First-principles data

Formula, Symmetry, Method, Result
zinc blende CdS, F-43m, r2SCAN meta-GGA, net moment per formula unit 0.00 μB
Mn2C, Pbcn, r2SCAN meta-GGA, magnetic moment per formula unit 5.3 μB